First-principles data

BaLaAl2Ge in Cmcm; r2SCAN; color coordinate L*: 74; CIELAB a* (+ red, − green): -2; color parameter b*: 2; CIE 1976 a,b chroma: 3
C13H13NOS in Pc; HSE06; theoretical E<sub>g</sub>^dir: 4.33 eV; theoretical fundamental gap including spin–orbit effects: 4.33 eV